compound  symmetry  case  functional  remark  defect formation energy [eV]
hcp Cu  P63/mmc  neutral H interstitial, 36-atom cell, from the pure elements  LDA  doubtful: it includes the strain energy of another functional's geometry  -0.11
ZrSiC2  P3m1  neutral Zr vacancy (site 2 of 3), 36-atom cell, from the pure elements  GGA-PBEsol  -  7.14
TiHfTe4  P-3m1  neutral Te vacancy (next to 3 Hf), 24-atom cell, from the pure elements  PBE+D3(BJ)  -  3.27
AlZr6SiC4  P-6m2  neutral Zr vacancy (site 1 of 3), 36-atom cell, from the pure elements  PET-OMat-S (machine-learned potential)  -  5.39
MoWTe4  P-3m1  neutral Te vacancy (site 3 of 4), 36-atom cell, from the pure elements  MACE-MPA-0 (machine-learned potential)  doubtful: it includes the strain energy of another functional's geometry  2.25
HfTiN2  P4/mmm  neutral Ti vacancy, 32-atom cell, from the pure elements  GGA-PBE  -  2.31
WGeSi  I4mm  neutral Ge-on-Si antisite, 27-atom cell, from the pure elements  GGA-PBEsol  -  0.57
ZnMgSr4N4  Cmmm  neutral N vacancy (next to 1 Mg), 30-atom cell, from the pure elements  r²SCAN  -  1.78
Ga3InP4  R3m  neutral Ga vacancy (site 3 of 3), 32-atom cell, from the pure elements  PET-OMat-S (machine-learned potential)  -  4.04
TiZr2HfN4  P4/mmm  neutral Zr vacancy, 32-atom cell, from the pure elements  PET-OMAD-S (machine-learned potential)  -  3.66
As2Se3  C2/m  neutral Se vacancy (site 3 of 3), 30-atom cell, As-rich  LAK  doubtful: it includes the strain energy of another functional's geometry  0.93
FeLa2LiO6  R-3  neutral O vacancy, O-rich  r2SCAN+U  -  1.82
Ba2AlTaO6  Fm-3m  neutral O vacancy, O-rich  r²SCAN  -  7.00
ilmenite-type ZnGeO3  -  neutral Zn vacancy, 40-atom cell, from the pure elements  MACE-MPA-0 (machine-learned potential)  -  4.50
Li  Im-3m  neutral Li interstitial, 32-atom cell, from the pure elements  WC  doubtful: it includes the strain energy of another functional's geometry  0.65
Ge5SiN8  I-4  neutral Cu at an interstitial site, 28-atom cell, from the pure elements  r²SCAN  doubtful: it includes the strain energy of another functional's geometry  6.34